Computed values

compound & space group & system & method & remark & result \\
\hline
trigonal Si$_{3}$N$_{4}$(10-10) grown on trigonal MgO$_{2}$H$_{2}$(0001) & - & - & r2SCAN+rVV10 & - & interface separation energy 1.50 J/m2; minimum interfacial distance 1.62 angstrom; potential step due to the interface dipole 3.93 eV \\
A15 Cr$_{3}$Si & - & -2.4% (110) biaxial strain & HSE06 & - & lowest zone-centre optic mode frequency (negative when imaginary) 226.8 cm-1 \\
MnCr$_{2}$NbO$_{8}$ & Cmmm & - & r2SCAN+U & - & formation energy -2.3 eV per atom \\
copper interstitial at the interface between CoSi$_{2}$(001) and Si(001), sevenfold structure & - & incorporated dose: 0.84x10^14 at/cm2 & r2SCAN & another sort of site lies lower; an idealized interface; this method failed its lab check & n-SBH shift relative to the undoped interface 0.00 eV \\
YMg4Pd15 & P4/mmm & - & r2SCAN & - & Re(ε) at 633 nm -2.1; Im(ε) at 633 nm 17 \\
ordered CdMnS$_{0.5}$Se$_{1.5}$ & P1 & +2.4% strain applied along the [001] axis & HSE06 & - & reciprocal of the direction-averaged inverse hole effective mass 0.606 mₑ; largest single-site spin moment (m$_{max}$) 4.492 μB \\
BiCoS & P2$_{1}$3 & - & r2SCAN & - & valence-band separation E$_{v1}$ − E$_{v2}$ 0.31 eV \\
YMg$_{4}$Ga$_{2}$ & P4$_{2}$/mnm & - & r2SCAN & - & 450 nm reflectance 57 %; 550 nm reflectance 63 %; 633 nm reflectance 63 %; 650 nm reflectance 63 % \\